GaBNSb (P3m1), (11-20) surface, 3.4 Å film by PBEsol => surface energy 0.18 J/m^2